At the HSE06+D3 level, Ti5Ge3 (P63/mcm) shows a unit cell volume of 240.0 Å³ and a number of formula units Z of 2.

According to DFT-HSE06, Cu4InSn2Bi (Pmm2, orthorhombic) has a unit cell volume of 156.3 Å³, a number of formula units Z of 1 and a volume per atom of 19.54 Å³.

According to DFT-r2SCAN, Sc2Ir (I4/mmm) has a conventional cell volume (Z = 2) of 120.7 Å³.

According to DFT-HSE06, Y2N (R-3m, rhombohedral) has a unit cell volume (hexagonal axes) of 187.2 Å³ and a number of atoms in the cell of 9.

At the DFT-r2SCAN level, Na2Mo3O10 (Fmm2) shows a unit cell volume (60 atoms) of 739.2 Å³ and a volume per atom of 12.32 Å³.

At the vdW-DF-cx level, IrPt3Ge2Si2 (Pm, monoclinic) shows a unit cell volume (8 atoms) of 125.0 Å³.

At the r²SCAN+rVV10 level, CoNi2P (P4/nmm, tetragonal) shows a unit cell volume (Z = 2) of 87.84 Å³ and a volume per atom of 10.98 Å³.

At the BEEF-vdW level, L21 Mn2CrAl (Fm-3m, cubic) shows a unit cell volume (16 atoms) of 189.8 Å³.

According to DFT-PBE, Ba2ScNbO6 (P4/mmm, tetragonal) has a cell volume V of 144.2 Å³ and a number of atoms in the cell of 10.

At the PET-OMAD-S (machine-learned potential) level, AgBiS2 (R-3m, rhombohedral) shows a conventional cell volume (hexagonal axes, 12 atoms) of 254.8 Å³.

At the DFT-PBE level, FeAlO3 (R-3, rhombohedral) shows a unit cell volume (hexagonal axes) of 289.4 Å³ and a number of formula units Z of 6.

At the DFT-r2SCAN level, Zr4ZnGa3 (Pmm2) shows a unit cell volume of 153.8 Å³ and a number of formula units Z of 1.